cerium gadolinium oxide Ce<sub>5</sub>Gd<sub>2</sub>O<sub>13</sub> (R3m, no. 160) by r2SCAN → ΔE<sub>hull</sub> 38 meV per atom, cohesive energy per atom 6.92 eV per atom, calculated density 7.21 g/cc
Cu2ZnSnSe4 (I-42m), Zn on Sn's site, in the growth that favours it most by r2SCAN with HSE06 band edges (remark: further charges may be stable) → energy of formation for net charge -2 with the electron chemical potential at the VBM 2.08 eV
SrSc2S4 (Pnma), N on S's site, site 4c at 0.09 0.25 0.57, in the growth that favours it most by r2SCAN with HSE06 band edges (remark: further charges may be stable) → E<sub>form</sub> (E<sub>F</sub> at midgap) 1.67 eV
Ba<sub>2</sub>Sr<sub>7</sub> intermetallic (P-3m1, no. 164) by MACE-MPA-0 (machine-learned potential) → E<sub>f</sub> 0.01 eV per atom
Ag2 Ge1 S4 Sn1 (Pmn2<sub>1</sub>, no. 31) by r2SCAN+SOC → intrinsic a-axis conductivity per unit relaxation time (σ<sub>a</sub>/τ) at T = 900 K 0.00091 ×10¹⁸ per Ω m s, ratio of b-axis electrical conductivity to relaxation time at 900 K without doping 0.00015 ×10¹⁸ per Ω m s, undoped conductivity σ along lattice vector c divided by scattering time τ at 900 K 0.00019 ×10¹⁸ per Ω m s
Cl6 Ge1 K1 Y1 (P-31c, no. 163) by r2SCAN+rVV10 → V/N 29.8 A^3/atom
Ti4SnC2As (P-6m2) by r2SCAN → rigidity modulus 110 GPa, Young's modulus 268 GPa, ν 0.22, calculated density 6.03 g/cc, bulk modulus under hydrostatic loading 161 GPa, universal anisotropy factor A<sub>U</sub> 0.03
Ba2 F2 Se1 (Fddd, no. 70) by r2SCAN+rVV10 → E<sub>f</sub> -3.41 eV per atom
As1 Cl1 Si1 (R3m, no. 160) by r2SCAN+rVV10 → minimum Si–Cl interatomic distance 2.05 Å, minimum Si–As interatomic distance 2.37 Å
mercury zinc cadmium sulfide HgZn<sub>2</sub>CdS<sub>4</sub> (Pm, no. 6) by PBEsol+D3 (remark: doubtful: it includes the strain energy of another functional's geometry) → enthalpy of mixing ΔH<sub>mix</sub> from the Amm2 end members HgZn<sub>3</sub>S<sub>4</sub> and HgCd<sub>3</sub>S<sub>4</sub> 16.39 meV per atom
cobalt germanide Co<sub>3</sub>Ge<sub>4</sub> (C2/m, no. 12) by r2SCAN (remark: metallic, and in good metals electrons carry most of the heat) → bulk/shear modulus ratio 1.96, longitudinal acoustic velocity 5.29 km s⁻¹, shear sound velocity 2.92 km s⁻¹, mean acoustic wave velocity 3.25 km s⁻¹, Θ<sub>D</sub> 401 K, theoretical minimum κ<sub>L</sub> 1.1 W/m·K
magnesium tin oxide MgSnO<sub>2</sub> (I4mm, no. 107), (100)-plane biaxial strain: -0.5% by rVV10 → wavenumber of the lowest-lying optical phonon at the Brillouin zone centre (negative if imaginary) 200.0 cm^-1
Pd7In5 (P2/m) by the RPA on formation and cohesion (on r2SCAN's orbitals) → RPA cohesive energy 3.71 eV per atom
V2Ga5 on InAlAs2(110) by r2SCAN → interfacial energy γ 0.98 J m⁻²
YSiTe3 (P-31m), at 300 K by r2SCAN+rVV10 → median group velocity of heat-carrying phonons along the direction of lowest thermal conductivity 1.1 km s⁻¹, median τ<sub>ph</sub> (heat carriers, lowest-κ direction) 56 ps
sodium plutonium oxide Na<sub>2</sub>PuO<sub>3</sub> (C2/c, no. 15) by r2SCAN+U → ΔE<sub>hull</sub> 0.0 meV per atom, calculated density 6.67 g/cc